Simulation summary

NiPtAl2 (P4/mmm, #123), under +4.5% shear between [100] and [001]
functional: PBEsol+DMFT
Sommerfeld coefficient γ: 4.220 mJ/(mol K²)

La8Co2Ru (C2/m, #12)
functional: r2SCAN meta-GGA
energy above the ground-state hull: 89 meV per atom
cohesive energy per atom: 4.34 eV atom⁻¹
density of states at the Fermi level: 0.83 per eV per atom
bare linear specific-heat coefficient γ_b: 21.4 mJ/(mol K²)
density: 6.38 g/cm³

K4Cr3Cl10 (I4/mmm)
functional: r2SCAN+U+rVV10
energy above the ground-state hull: 25 meV per atom
density of states at the Fermi level: 0.13 per eV per atom
bare linear specific-heat coefficient γ_b: 5.3 mJ/(mol K²)
density: 2.62 g/cm³

Mg2RhGe2 (P4/mbm, #127)
functional: r2SCAN meta-GGA
energy above the ground-state hull: 45 meV per atom
cohesive energy per atom: 3.75 eV atom⁻¹
density of states at the Fermi level: 0.18 per eV per atom
bare linear specific-heat coefficient γ_b: 2.20 mJ/(mol K²)
density: 5.78 g/cm³

ScTi3Rh12 (P4/mmm, #123)
functional: r2SCAN meta-GGA
energy above the ground-state hull: 3 meV per atom
cohesive energy per atom: 5.87 eV atom⁻¹
density of states at the Fermi level: 0.95 per eV per atom
bare linear specific-heat coefficient γ_b: 35.8 mJ/(mol K²)
density: 10.43 g/cm³

amorphous Cu58Zr42
functional: r2SCAN meta-GGA
remark: a learned potential made the glass
density of states at the Fermi level: 0.73 per eV per atom
γ_bare: 2.0 ×10⁻⁴ k_B/K per atom

Ni2Pd9Cu (P4/mmm, #123)
functional: r2SCAN meta-GGA
energy above the ground-state hull: 29 meV per atom
cohesive energy per atom: 4.18 eV atom⁻¹
density of states at the Fermi level: 0.97 per eV per atom
bare linear specific-heat coefficient γ_b: 27.5 mJ/(mol K²)
density: 11.15 g/cm³

(SF3)(BF4) (R3)
functional: a learned potential, harmonic, at constant volume, on a structure that the potential relaxed and DFT didn't
harmonic vibrational heat capacity at T = 298 K using a machine-learning force field (MLFF): 153.9 J/(mol K)